DFT results

r²SCAN run on hexagonal Ca3IrC3N3 (P63/m, #176) finished: phonon cutoff frequency = 1817 cm⁻¹, mean phonon frequency = 442 cm⁻¹, Debye temperature from the mean phonon frequency = 848 K, largest gap in the vibrational density of states (VDOS) = 1092 cm⁻¹, zero-point vibrational energy = 82.2 meV per atom, heat capacity per unit mass at constant volume and 298 K = 0.471 J/(g K)